Simulation summary

Formula & Space group & Theory & Result \\
\hline
fluorite-type FeSi2 & - & PBE & unit cell volume 156.4 Å³; number of atoms in the cell 12; volume per atom 13.03 Å³ \\
LaYPSe & R3m, rhombohedral & r²SCAN+rVV10 & volume of the unit cell (hexagonal axes) 305.4 Å³; number of atoms in the cell 12 \\
Mg3Cd2S2Te3 & Cm, monoclinic & r2SCAN & cell volume V 592.6 Å³; number of formula units Z 2 \\
rock-salt ScSb & Fm-3m & PBE & unit cell volume (8 atoms) 204.4 Å³ \\
Ti2TaB6 & P6/mmm, hexagonal & r2SCAN & unit cell volume (Z = 1) 78.39 Å³ \\
B1 CaSe & - & SevenNet-0 (machine-learned potential) & cell volume (Z = 4) 212.1 Å³; volume per atom 26.51 Å³ \\
B2 CaCd & - & r2SCAN & cell volume V 55.50 Å³; number of atoms in the cell 2 \\
Zn7S2Te5 & R3m & r2SCAN & cell volume V (hexagonal axes) 1090 Å³; number of formula units Z 3 \\